Computed values

AgCuZnSiTe4 (I-4, no. 82), (110) surface, terminated by half a plane of AgCuTe2 over Te by r²SCAN+rVV10 → E_surf 0.54 J m⁻²
Hg4STe3 (Cm, no. 8) by DFT (PBEsol) → G_VRH 13.85 GPa, Hill Young's modulus EH 37.67 GPa, Poisson's ratio νH in the Hill approximation 0.360, polycrystalline P-wave velocity 2.830 km s⁻¹, transverse sound velocity vt of the polycrystalline aggregate 1.325 km s⁻¹, elastic Debye temperature θD 139.8 K